DFT results

tetragonal TiPt12In3 in No. 123; r2SCAN; total spin moment 0.00 μB/formula unit
monoclinic BeGa2O4 in No. 9; r2SCAN; total spin moment 0.00 μB/formula unit
hexagonal TiMnInC in No. 186; MVS (remark: another spin order may be lower); total spin moment 3.35 μB/formula unit
YbNi4Au in F-43m; BEEF-vdW (remark: 4f moments left out); total spin moment 1.46 μB/formula unit
Cr4GaGeC2 in P63/mmc; r2SCAN (remark: the magnetic order is undecided); total spin moment 0.00 μB/formula unit
Al2B5 in Cmcm; r2SCAN; total spin moment 0.00 μB/formula unit
hexagonal WReC2 in No. 194; r2SCAN; total spin moment 0.00 μB/formula unit
tetragonal RbKCu2F6 in No. 124; r2SCAN; total spin moment 0.00 μB/formula unit
tetragonal Ba2CaOsO6 in No. 87; r2SCAN (remark: not the ground state); total spin moment 2.0 μB/formula unit
tetragonal TiLiAu in No. 107; r2SCAN (remark: not the ground state); total spin moment 0.97 μB/formula unit
orthorhombic Zr3Ni2Si3 in No. 62; r2SCAN; total spin moment 0.00 μB/formula unit
monoclinic MnMoGe2 in No. 4; WC (remark: another spin order may be lower); total spin moment 2.44 μB/formula unit